Simulation summary

Formula; Space group; System; measured; Functional; Result
hexagonal Th2PtGe2; P63mc, No. 186; -; -; DFT (r2SCAN); mean atomic volume 24.5 Å³ per atom
monoclinic H5IO3; P21, No. 4; element: I; -; r2SCAN+D4 with spin-orbit coupling; "I EFG V_zz 190.15 10²¹ V/m²; EFG asymmetry parameter η at I 0.01; ¹²⁷I NQCC 3163.3 MHz; highest ¹²⁷I NQR frequency 949.0 MHz"
tetragonal CuHg3Te4; I-42m, No. 121; (110)-oriented surface; -; DFT-PBE; surface energy σ 0.19 J m⁻²
orthorhombic cesium hydride; Cmme, No. 67; -; CsH (Fm-3m): band gap 4.4 eV (at zero pressure); hybrid DFT (HSE06); calculated E_gap 3.17 eV
TiNiSi-type MnNiGe; -; -; -; DFT (r2SCAN); "density 7.83 g/cc; atomization energy per atom 4.24 eV atom⁻¹; DOS(E_F) 0.451 per eV per atom"
CdHgIn2Al2O8; Pm; -2.4% biaxial strain in the (001) plane; -; DFT-PBE; "E_strain 10.62 meV/atom; mean in-plane stress σ_∥ (positive = tensile) -5.638 GPa"
LiMgF3; C2/m; -; -; r2SCAN0; net magnetic moment μ 0.00 Bohr magnetons per atom
monoclinic YScTaNbO8; P2, No. 3; -; -; GW (G0W0 from PBE); calculated E_gap 5.46 eV